Calculated properties

r2SCAN meta-GGA gives Y3MgRhIr2In2 (Amm2) an electron occupation of the 4d subshell per yttrium atom of 2.0, a centre of gravity of the occupied Y 4d states with respect to the Fermi energy of -2.51 eV, an electron occupation of the 4d subshell per rhodium atom of 8.6, a centre of gravity of the occupied Rh 4d states with respect to the Fermi energy of -2.31 eV, an electron occupation of the 5d subshell per iridium atom of 8.2 and a centre of gravity of the occupied Ir 5d states with respect to the Fermi energy of -2.35 eV.
r²SCAN+rVV10 predicts that La3Sb (Pm-3m) has an electron occupation of the 5d subshell per lanthanum atom of 2.4, a centre of gravity of the occupied La 5d states with respect to the Fermi energy of -1.35 eV, an electron occupation of the 4f subshell per lanthanum atom of 0.1, a centre of gravity of the occupied La 4f states with respect to the Fermi energy of -1.01 eV, an electron occupation of the 5s subshell per antimony atom of 1.5 and a centre of gravity of the occupied Sb 5s states with respect to the Fermi energy of -9.44 eV.
r²SCAN+U gives Li2CuNiF6 (P21/c) an electron occupation of the 3d subshell per copper atom of 9.1, a centre of gravity of the occupied Cu 3d states with respect to the top of the valence band of -2.90 eV, an electron occupation of the 3d subshell per nickel atom of 8.1, a centre of gravity of the occupied Ni 3d states with respect to the top of the valence band of -1.70 eV, an electron occupation of the 2p subshell per fluorine atom of 5.8 and a centre of gravity of the occupied F 2p states with respect to the top of the valence band of -3.06 eV.
r²SCAN+rVV10 predicts that Pb8O5(PO4)2 (C2/m) has an electron occupation of the 2p subshell per oxygen atom of 5.0 and a centre of gravity of the occupied O 2p states with respect to the top of the valence band of -2.92 eV.